First-principles data

When CoCrF6 in P21/c, monoclinic is calculated with r2SCAN+U, the cell volume is 193.6 Å³ and the number of atoms in the cell is 16. When Li2O in Fm-3m is calculated with PBE+D4, the volume of the conventional unit cell is 97.03 Å³, the number of atoms in the cell is 12 and the volume per atom is 8.086 Å³. When LiMoF4 in P21/c, monoclinic is calculated with r2SCAN+U, the volume of the conventional unit cell (12 atoms) is 144.0 Å³ and the volume per atom is 12.00 Å³. We ran PBEsol+D3(BJ) on ordered Sn0.5Ge0.4Si0.1 in R3m, rhombohedral and found that its unit cell volume (hexagonal axes, 30 atoms) is 836.5 Å³. We ran HSE06 on GaB4As5 in Cm and found that its conventional cell volume (Z = 2) is 303.3 Å³. We ran r2SCAN on GdIrCu in Imma, orthorhombic and found that its volume of the conventional unit cell (Z = 4) is 206.2 Å³. We ran SevenNet-0 (machine-learned potential) on CdZnGeO4 in Imma, orthorhombic and found that its volume of the conventional unit cell (28 atoms) is 342.8 Å³. When MgZnGe2P4 in I-4, tetragonal is calculated with PET-OMat-S (machine-learned potential), the unit cell volume is 344.5 Å³ and the number of formula units Z is 2. We ran SCAN+rVV10 on Ba2NaIn in Fm-3m and found that its cell volume (Z = 4) is 652.7 Å³. We ran r2SCAN on LaMgNi8B2 in P6/mmm, hexagonal and found that its volume of the unit cell is 144.8 Å³, its number of formula units Z is 1 and its volume per atom is 12.07 Å³. We ran r2SCAN on Ca3Rh4Si4 in I-43m, cubic and found that its volume of the unit cell is 405.9 Å³ and its number of atoms in the cell is 22. We ran CHGNet 0.3.0+D3(BJ) (machine-learned potential) on Cs2KMoBrF5 in I4mm, tetragonal and found that its volume of the conventional unit cell (Z = 2) is 468.0 Å³ and its volume per atom is 23.40 Å³. When L12 Ni3Ge in Pm-3m, cubic is calculated with r2SCAN, the volume of the unit cell is 44.19 Å³ and the number of atoms in the cell is 4. We ran HSE06 on Ag2Rh5 in I4/mmm, tetragonal and found that its cell volume (14 atoms) is 204.4 Å³. We ran PBEsol on NiCu6 in C2/m, monoclinic and found that its unit cell volume is 156.4 Å³ and its number of formula units Z is 2. We ran PBE+D3(BJ) on WSeTe in Pm, monoclinic and found that its unit cell volume (Z = 4) is 265.2 Å³.